Computed values

wurtz-kesterite Ag2ZnSiS4 was studied in r2SCAN (remark: signs depend on the cell's orientation), where its second-harmonic generation coefficient d11 equals -13.7 pm/V, its second-harmonic generation coefficient d12 equals 5.12 pm/V, its second-harmonic generation coefficient d13 equals 5.03 pm/V, its second-harmonic generation coefficient d32 equals -4.89 pm/V, its second-harmonic generation coefficient d31 equals 3.53 pm/V and its second-harmonic generation coefficient d33 equals 0.46 pm/V.

Within r2SCAN, Co2 Se6 Ta9 (space group P-62m, no. 189) is found to have a density of states at the Fermi energy including spin-orbit interaction of 0.41 per eV per atom.

Within r2SCAN, As3 P1 Se4 Y8 (space group R-3m, no. 166) (remark: metallic, and in good metals electrons carry most of the heat) is found to have a ratio of bulk modulus to shear modulus of 1.53, a longitudinal speed of sound of 5.27 km/s, a speed of sound (transverse waves) of 3.12 km/s, an average acoustic velocity of 3.45 km/s, a Debye temperature (ΘD) of 355 K and a κ_min of 0.77 W m⁻¹ K⁻¹.

Li1 Pt1 Sn1 Y1 (space group F-43m, no. 216) was studied in r²SCAN+rVV10, where its ΔHf equals -1.00 eV/atom.

Within HSE06, MgBe2P2 (space group P-3m1) is found to have a theoretical band gap of 1.29 eV.

Within r2SCAN, Ca3 Ce1 N6 Pu2 (space group C2/m, no. 12) is found to have a convex hull distance ΔE_hull of 0.0 meV atom⁻¹, a cohesive energy of 5.26 eV/atom, a crystallographic density Dx of 7.53 g cm⁻³ and an E_form (SOC) of -1.507 eV/atom.

Ni3 W4 (space group P6/mmm, no. 191) was studied in PET-OMat-S (machine-learned potential), where its bulk modulus B0 equals 263 GPa.

As1 Cl1 S5 (space group P1, no. 1) was studied in r²SCAN+rVV10, where its convex hull distance ΔE_hull equals 30 meV atom⁻¹, its cohesive energy equals 3.01 eV/atom and its crystallographic density Dx equals 2.48 g cm⁻³.